DFT results

Q: What does r2SCAN give for LaPuZn2As2O2 (space group P4mm)?
A: The E above hull is 5 meV atom⁻¹, the cohesive energy is 4.65 eV/atom, the volumetric mass density is 7.80 g/cm³ and the formation energy per atom including spin-orbit coupling is -1.954 eV/atom.

Task: estimate the r2SCAN result for Li3Tm3ZrS8 (space group R-3m) (remark: 4f levels left out).
Answer: E above hull 1 meV atom⁻¹ and volumetric mass density 4.67 g/cm³